{"formula": "cadmium mercury telluride (CdHgTe2)", "sg": "P21/c", "case": "two-dimensional crystal, 3-layer", "xc": "rVV10", "cleavage energy [J m-2]": 0.46}
{"formula": "NaTaBr6", "sg": "C2/m", "case": "sheet, 2 layers", "xc": "HSE06+D3", "cleavage energy [J m-2]": 0.15}
{"formula": "YHBrI", "sg": "P-3m1", "case": "two-dimensional crystal, 3-layer", "xc": "r²SCAN+D3(BJ)", "cleavage energy [J m-2]": 0.25}
{"formula": "RhBr3", "sg": "C2/m", "case": "sheet, 4 layers", "xc": "rVV10", "cleavage energy [J m-2]": 0.33}
{"formula": "hafnium vanadium selenide (HfVSe4)", "sg": "P21/m", "case": "two-dimensional crystal, 1-layer-thick film", "xc": "rVV10", "cleavage energy [J m-2]": 0.42}
{"formula": "Ga8Te3Se5", "sg": "Cm", "case": "two-dimensional crystal, 2-layer", "xc": "PET-OMAD-S+D3(BJ) (machine-learned potential)", "cleavage energy [J m-2]": 0.50}
{"formula": "niobium tin sulfide (NbSn2S6)", "sg": "C2/m", "case": "two-dimensional crystal, 1-layer-thick film", "xc": "r²SCAN+rVV10", "cleavage energy [J m-2]": 0.29}
{"formula": "HfPt2S2Se4", "sg": "C2/m", "case": "two-dimensional crystal, 2-layer", "xc": "rVV10", "cleavage energy [J m-2]": 0.43}